According to vdW-DF3-opt1, zinc gallate spinel (+1.6% uniaxial strain along [001], other dimensions held) has an energy difference ΔE with respect to the unstrained lattice of 1.450 meV/atom and a uniaxial stress (tension positive) of 3.929 GPa.